{"compound": "inverse spinel CoGa2O4", "space_group": "Imma", "method": "r²SCAN+rVV10", "volume of the unit cell [Å³]": 283.9, "number of atoms in the cell": 28}
{"compound": "hexagonal SV", "space_group": "P-6m2", "method": "PET-OMAD-S (machine-learned potential)", "volume of the unit cell (Z = 1) [Å³]": 25.40}
{"compound": "monoclinic Ca2FeO6Pt", "space_group": "C2/m", "method": "r²SCAN+U", "volume of the unit cell [Å³]": 229.4, "number of atoms in the cell": 20}
{"compound": "monoclinic Ba2H7Tc", "space_group": "Cm", "method": "DFT-r2SCAN", "volume of the unit cell [Å³]": 285.7, "number of atoms in the cell": 20}
{"compound": "La6Hf10SnSe6S20", "space_group": "C2/m", "method": "DFT-r2SCAN", "volume of the unit cell [Å³]": 2041, "number of formula units Z": 2, "volume per atom [Å³]": 23.73}
{"compound": "monoclinic BaSr3Zn2", "space_group": "C2/m", "method": "r²SCAN+D3(BJ)-ATM", "volume of the unit cell [Å³]": 996.3, "number of formula units Z": 4}
{"compound": "monoclinic As2Ga3P", "space_group": "Cc", "method": "PET-OMat-S (machine-learned potential)", "volume of the unit cell (Z = 4) [Å³]": 546.7, "volume per atom [Å³]": 22.78}
{"compound": "monoclinic Li2Se3Th", "space_group": "C2/m", "method": "rev-vdW-DF2", "volume of the unit cell (Z = 4) [Å³]": 565.7}
{"compound": "tetragonal InLiO", "space_group": "P4/mmm", "method": "WC", "volume of the unit cell [Å³]": 40.47, "number of formula units Z": 1}
{"compound": "tetragonal Al12AuPtSr2", "space_group": "I4/mmm", "method": "HSEsol+SOC", "volume of the unit cell (32 atoms) [Å³]": 632.6}
{"compound": "triclinic Au2SSe3SiSr", "space_group": "P1", "method": "DFT-PBEsol", "volume of the unit cell (Z = 1) [Å³]": 199.1}
{"compound": "rhombohedral AlAsBiSb", "space_group": "R3m", "method": "DFT-PBEsol", "volume of the unit cell (hexagonal axes) [Å³]": 297.2, "number of formula units Z": 3, "volume per atom [Å³]": 24.76}
{"compound": "triclinic MoN4Sc3", "space_group": "P-1", "method": "DFT-r2SCAN", "volume of the unit cell [Å³]": 348.5, "number of formula units Z": 4, "volume per atom [Å³]": 10.89}
{"compound": "triclinic BiCoO6SbSr", "space_group": "P-1", "method": "r²SCAN+U", "volume of the unit cell [Å³]": 255.0, "number of atoms in the cell": 20, "volume per atom [Å³]": 12.75}
{"compound": "orthorhombic B3LuO6", "space_group": "Ibam", "method": "DFT-r2SCAN", "volume of the unit cell [Å³]": 381.2, "number of formula units Z": 4}
{"compound": "monoclinic Ag2CuO4P", "space_group": "P21/c", "method": "r²SCAN+rVV10", "volume of the unit cell (64 atoms) [Å³]": 792.3, "volume per atom [Å³]": 12.38}
{"compound": "cubic Fe3Mo", "space_group": "Pm-3m", "method": "MACE-MPA-0 (machine-learned potential)", "volume of the unit cell [Å³]": 46.43, "number of atoms in the cell": 4, "volume per atom [Å³]": 11.61}
{"compound": "hexagonal CSi", "space_group": "P-6m2", "method": "non-SCC DFTB (tight binding)", "volume of the unit cell (2 atoms) [Å³]": 23.25}
{"compound": "hexagonal AlLaOSi", "space_group": "P63mc", "method": "PET-OMat-S+D3(BJ) (machine-learned potential)", "volume of the unit cell (8 atoms) [Å³]": 154.3}
{"compound": "CdHg2Zn2Se5", "space_group": "R3m", "method": "DFT-PBEsol", "volume of the unit cell (hexagonal axes) [Å³]": 1569, "number of formula units Z": 6}
{"compound": "Au3Cu", "space_group": "P63/mmc", "method": "DFT-r2SCAN", "volume of the unit cell (8 atoms) [Å³]": 129.2}
{"compound": "cubic GeO2", "space_group": "Fm-3m", "method": "DFT-PBEsol", "volume of the unit cell [Å³]": 108.9, "number of atoms in the cell": 12, "volume per atom [Å³]": 9.079}
{"compound": "cubic Ca6S8Zr", "space_group": "Fm-3m", "method": "DFT-HSE06", "volume of the unit cell [Å³]": 1449, "number of formula units Z": 4}
{"compound": "KNaMo2O6", "space_group": "P4/mmm", "method": "r²SCANh", "volume of the unit cell [Å³]": 116.5, "number of formula units Z": 1}
{"compound": "monoclinic Al3AsBiGaP2", "space_group": "Cm", "method": "vdW-DF2", "volume of the unit cell (16 atoms) [Å³]": 411.0}
{"compound": "tetragonal AgGa4P3Se2", "space_group": "I-4m2", "method": "r²SCAN+rVV10", "volume of the unit cell (Z = 2) [Å³]": 435.4}
{"compound": "hexagonal AsC2SnTa4", "space_group": "P-6m2", "method": "PET-OMat-S (machine-learned potential)", "volume of the unit cell [Å³]": 121.2, "number of formula units Z": 1}
{"compound": "tetragonal CdGa2", "space_group": "I4/mmm", "method": "DFT-HSE06", "remark": "doubtful: it relaxed to a cell whose proportions differ from the given one's by over 8%", "volume of the unit cell [Å³]": 120.7, "number of formula units Z": 2}
{"compound": "Zr4RhMn", "space_group": "I422", "method": "DFT-r2SCAN", "volume of the unit cell [Å³]": 235.2, "number of formula units Z": 2}
{"compound": "PdSb2", "space_group": "Pa-3", "method": "DFT-PBE", "volume of the unit cell [Å³]": 282.6, "number of formula units Z": 4}
{"compound": "trigonal Ga2NSb", "space_group": "P3m1", "method": "PET-MAD-S 1.6 (machine-learned potential)", "volume of the unit cell (Z = 4) [Å³]": 293.3}
{"compound": "Y2Ti2O5Te2", "space_group": "I4/mmm", "method": "r²SCAN+rVV10", "volume of the unit cell (22 atoms) [Å³]": 393.1}